Simulation summary

compound; space group; theory; electron effective mass [mₑ]
CdHgZn2Te2Se2; No. 1; HSE06; 0.09
ZnCd5S2SeTe3; No. 8; OFR2; 0.09